crystal & space group & method & result \\
\hline
BiHf$_2$NaO$_6$ & No. 38 & HSE & cell volume 274.0 Å³; number of atoms in the cell 20 \\
LuLa3O & Pm-3m & HSE & cell volume (Z = 1) 138.7 Å³ \\
Ta2C & P-31m & SOGGA11 & cell volume 127.7 Å³; number of formula units Z 3 \\
YCoBN & P4/nmm & MACE-MPA-0 (machine-learned potential) & cell volume (8 atoms) 89.61 Å³ \\
MoTa$_2$W$_5$ & No. 6 & EAM (force field) & cell volume (8 atoms) 130.4 Å³ \\
Li$_2$O$_4$Sb$_2$Th$_3$ & No. 139 & GGA-PBEsol & cell volume (Z = 2) 395.8 Å³ \\
NiSi2 & I4/mmm & PET-OMat-S (machine-learned potential) & cell volume 76.67 Å³; number of atoms in the cell 6 \\
BIn$_3$P$_4$ & No. 25 & r²SCAN & cell volume 173.1 Å³; number of formula units Z 1 \\